BaCuF4 (Cmc2_1); r2SCAN; shortest Cu–F bond length: 1.88 Å; shortest Ba–F bond length: 2.66 Å
ZrCrSi (Pnma); r2SCAN; shortest Cr–Si bond length: 2.51 Å; shortest Zr–Si bond length: 2.73 Å
Zn2Ga (Fd-3m); r2SCAN; Zn–Zn nearest-neighbor distance: 2.57 Å; shortest Zn–Ga bond length: 3.01 Å
CmSeI (Pmmn); r²SCAN+rVV10; closest curium–selenium separation: 2.89 Å; closest curium–iodine separation: 3.09 Å
TlBiPo2 (R-3m); r²SCAN+rVV10; shortest Bi–Po bond length: 3.23 Å; shortest Tl–Po bond length: 3.41 Å
RbSrF3 (P4/mbm); r2SCAN; shortest Sr–F bond length: 2.39 Å; shortest Rb–F bond length: 2.90 Å
BaNi2Sc8O15 (Cmc2_1); r²SCAN+U; shortest Sc–O bond length: 2.02 Å; shortest Ni–O bond length: 2.07 Å; shortest Ba–O bond length: 2.78 Å
Hf7TiO16 (P1); r2SCAN; shortest Ti–O bond length: 1.84 Å; shortest Hf–O bond length: 2.01 Å